DFT results

Crystal	Space group	Functional	Wavelength (dip in reflectance) [nm]	Reflectance (dip in reflectance) [%]
RuIr5Ga4	P4/mmm	r²SCAN	440	50
Ti3MoC3	Cmcm	r²SCAN	420	45
Sc3PdCu2In3	P-62m	r²SCAN	400	40
Ru2ZnSi	Cmcm	r²SCAN	620	32
SrMgAgSn2	I-4m2	r²SCAN	410	42
BaCuAgSn2	I-4m2	r²SCAN	390	43
LaCoSn2Bi	P4/mmm	r²SCAN+rVV10	410	54
Rb2AuCdO	P2_1/m	r²SCAN+rVV10	480	23
LaAu2Ge	P6_3/mmc	r²SCAN	420	44
Cr2CAs	P6_3/mmc	r²SCAN	430	44
LaNiPtSb2	P4/nmm	r²SCAN	400	41
Sc5Co4Ni	P4/mmm	r²SCAN	590	41
SrTi2Ir2	I4/mmm	r²SCAN	400	38
CuMnTe2	P-4m2	r²SCAN+rVV10	720	5
Sr2PdIn3	P6_3/mmc	r²SCAN	560	51
Sc3PdAu2In3	P-62m	r²SCAN	470	45
ScNi2Zn	I4/mmm	r²SCAN	540	47
La4Pd12P	I4mm	r²SCAN	530	44
Ca2PtGe	P2_1/m	r²SCAN	440	29